Calculations on orthorhombic ZnPb3S2Se2 (No. 25) with r2SCAN yield a conventional cell volume of 211.1 Å³ and a number of atoms in the cell of 8.